With derived from the RPA on a second structure type (on r2SCAN's orbitals), we obtain for NiRhAs (P4/nmm) a magnitude of the RPA total-energy difference relative to the half-Heusler phase of 15 meV/atom.